Cu2AlGaO4 (P-3m1)
functional: r2SCAN
unit cell volume: 83.12 Å³
number of atoms in the cell: 8

Ba3 Pb1 Se4 (Pm-3m, no. 221)
functional: r²SCAN+rVV10
unit cell volume: 274.7 Å³
number of formula units Z: 1

Ta2NbB2 (P4/mbm)
functional: PBE
volume of the unit cell: 127.0 Å³
number of atoms in the cell: 10

Mo
functional: r2SCAN
conventional cell volume (2 atoms): 31.27 Å³

Cu3 Ga1 Li2 (R-3m, no. 166)
functional: r2SCAN
unit cell volume (hexagonal axes, 18 atoms): 249.3 Å³

Al1 Ga1 P2 Pt10 (Pmmm, no. 47)
functional: PBEsol
cell volume V: 207.4 Å³
number of formula units Z: 1
volume per atom: 14.82 Å³

Nb7 Ni6 (R-3m, no. 166)
functional: PET-OMat-S (machine-learned potential)
unit-cell volume (hexagonal axes, Z = 3): 570.8 Å³

L12-ordered PtFe3
functional: PBE
unit cell volume (Z = 1): 52.49 Å³